First-principles data

CoNiW2P4 (#164) / rMS-RPBEl / cell volume V: 105.5 Å³ / number of atoms in the cell: 8